{"compound": "HgMgTe2", "space_group": "R3m", "method": "AMSET without the carriers' screening of phonons (r²SCAN's bands fitted to HSE06's, with spin-orbit coupling)", "fraction of hole scattering due to polar phonons in the pure crystal at 600 K [%]": 95, "AMSET p-type PF_best/PF_worst at 600 K and the optimal doping for the best axis": 1.9, "maximum p-type power factor along the best axis at 600 K from AMSET [μW/(cm K²)]": 9.6, "p-type conductivity at p = 10¹⁹ cm⁻³ and 600 K (AMSET) [S/cm]": 30, "hole drift mobility μ computed using AMSET at a carrier density of 10¹⁹ cm⁻³ and 600 K [cm²/(V s)]": 19}
{"compound": "pyrite-type CdS2", "method": "AMSET without the carriers' screening of phonons (r²SCAN's bands fitted to HSE06's, with spin-orbit coupling)", "fraction of hole scattering due to polar phonons in the pure crystal at 600 K [%]": 99, "AMSET p-type PF_best/PF_worst at 600 K and the optimal doping for the best axis": 1.0, "maximum p-type power factor along the best axis at 600 K from AMSET [μW/(cm K²)]": 15.2, "p-type conductivity at p = 10¹⁹ cm⁻³ and 600 K (AMSET) [S/cm]": 20, "hole drift mobility μ computed using AMSET at a carrier density of 10¹⁹ cm⁻³ and 600 K [cm²/(V s)]": 13}